Calculated properties

La₉As₅O₅ (P4/n, #85) by r2SCAN+rVV10 => calculated E_gap 0.00 eV
Ba4AgI2Br (P2/m) by HSE06 => calculated E_gap 0.00 eV
RaMnH₉ (radium manganese hydride) (P6₃/mmc, #194) by HSE06 => calculated E_gap 4.48 eV
K₂GeP₂ (Ibam, #72) by r2SCAN+rVV10 => calculated E_gap 1.35 eV
ordered Sr₀.₂₅Ba₀.₇₅Au (P3m1, #156), on the lattice of SrCa3Au4 by MS-PBEl => calculated E_gap 0.00 eV
Ti-Ni compound TiNi₂ (Fd-3m, #227) by HISS+SOC => calculated E_gap 0.00 eV
C₅FeO₅ (C2/c, #15), -1% biaxial strain in the (001) plane by r2SCAN+D3(BJ) => calculated E_gap 3.87 eV
V₂MoGe (vanadium molybdenum germanide) (Ama2, #40) by PBEsol => calculated E_gap 0.00 eV
Sm₆US₁₂ (samarium uranium sulfide) (R-3, #148) by HSE06 (remark: 4f levels left out) => calculated E_gap 2.04 eV
BaSrCa₂Cl₈ (barium strontium calcium chloride) (P2/m, #10) by HSE06 => calculated E_gap 6.67 eV
As₂S₅ (diarsenic pentasulfide) (Fdd2, #43) by HSE06 => calculated E_gap 2.99 eV [experiment: As2S5 (amorphous): optical gap 2.2 eV (optical absorption edge)]
YScO₃ (yttrium orthoscandate) (P6₃/mmc, #194) by GW (G0W0 from r2SCAN) => calculated E_gap 5.79 eV [experiment: YScO3 (phase not stated): band gap 5.8 eV (film, co-sputtered on Ge)]
Kr (krypton) (Fm-3m, #225) by LDA (VWN) => calculated E_gap 6.80 eV [experiment: Kr (solid, Fm-3m): band gap 11.7 eV (from Wannier series limit, n=2 and 3 lines, optical exciton series)]
Ho₂O₃ (holmia) (C2/m, #12) by r2SCAN (remark: 4f levels left out) => calculated E_gap 4.63 eV [experiment: Ho2O3 (Ia-3): band gap 5.3 eV]
Mn-Co-Ni compound MnCoNi₁₄ (Amm2, #38), -1.2% uniaxial strain along [010] by HSE06 => calculated E_gap 0.00 eV
Ta-V-Cr-Fe compound Ta₈VCr₃Fe₄ (P4/mmm, #123) by TM (remark: doubtful) => calculated E_gap 0.00 eV